Within r2SCAN+U+rVV10, rhombohedral chromium(III) bromide (CrBr3) (space group #148) is found to have a formation energy per atom of -1.00 eV atom⁻¹. In the lab, it shows a formation enthalpy of -432.6 kJ/mol (298.15 K).